At the PET-OMAD-S (machine-learned potential) level, Ti2GaAl (Pmmm) shows a unit-cell volume of 61.64 Å³ and a number of atoms in the cell of 4. At the PET-MAD-S 1.6 (machine-learned potential) level, K2CdSiS3Te (Cm) shows a unit-cell volume (16 atoms) of 459.8 Å³. According to GGA-PBEsol, CoRhAs2 (P2_1/m, #11) has a unit-cell volume (8 atoms) of 112.7 Å³. According to GGA-PBEsol, In2Al2PAs3 (Cm, #8) has a unit-cell volume of 394.8 Å³, a number of formula units Z of 2 and a volume per atom of 24.68 Å³. According to MACE-MPA-0 (machine-learned potential), La3RhPt2In3 (P-62m, #189) has a unit-cell volume (9 atoms) of 216.6 Å³ and a volume per atom of 24.07 Å³. At the MACE-MPA-0 (machine-learned potential) level, ScIn2YN4 (Pmm2) shows a unit-cell volume (Z = 1) of 131.3 Å³ and a volume per atom of 16.41 Å³. According to r²SCAN, Na2LiAu4 (R-3m, #166) has a unit-cell volume (hexagonal axes) of 422.7 Å³ and a number of formula units Z of 3. At the r²SCAN level, tetragonal terbium phosphate shows a unit-cell volume of 289.9 Å³ and a number of atoms in the cell of 24.